Computed values

At the DFT (r2SCAN) level, Al2S3 (Pna21) shows a cell volume per atom of 18.2 Å³/atom. According to hybrid DFT (HSE06), In4AgNi (P4/mmm) has a cell volume per atom of 21.8 Å³/atom.